Calculated properties

Crystal & Space group & Theory & Remark & Result \\
\hline
Ge1 Si1 Sn1 Sr2 & Pm & DFT (PBEsol) & - & volume of the unit cell (Z = 1) 133.4 Å³ \\
Al2 Ta1 Ti1 & Pmmm & DFT (PBEsol) & - & volume of the unit cell 64.14 Å³; number of formula units Z 1 \\
Al1 P1 Si1 & R3m & r2SCAN meta-GGA & - & volume of the unit cell (hexagonal axes) 369.5 Å³; number of formula units Z 6; volume per atom 20.53 Å³ \\
Hf3CoNi2Si3 & P3m1 & DFT (PBEsol) & - & volume of the unit cell (Z = 1) 143.7 Å³ \\
O3 Sn1 Ti1 & R-3 & HSE06 hybrid DFT & - & volume of the unit cell (hexagonal axes) 513.0 Å³; number of formula units Z 6 \\
Cu3 O6 Ru1 & R-3 & r2SCAN meta-GGA & - & volume of the unit cell (hexagonal axes) 603.6 Å³; number of formula units Z 6 \\
In4 S1 Se3 & Cm & MACE-MPA-0+D3(BJ) (machine-learned potential) & - & volume of the unit cell 470.3 Å³; number of formula units Z 2; volume per atom 29.39 Å³ \\
Ba2ThZrS6 & P21/c & r²SCAN+rVV10 & - & volume of the unit cell 545.0 Å³; number of atoms in the cell 20 \\
Ge1 O8 Si2 Ta1 & Pmm2 & DFT (PBEsol) & - & volume of the unit cell 130.4 Å³; number of atoms in the cell 12 \\
Al1 V2 & I4/mmm & r2SCAN meta-GGA & - & volume of the unit cell (6 atoms) 84.10 Å³ \\
spinel MnRh2O4 & - & MACE-MPA-0 (machine-learned potential) & not the ground state & volume of the unit cell 666.6 Å³; number of formula units Z 8; volume per atom 11.90 Å³ \\
WZ AlAs & - & r²SCAN+rVV10 & - & volume of the unit cell 90.91 Å³; number of atoms in the cell 4 \\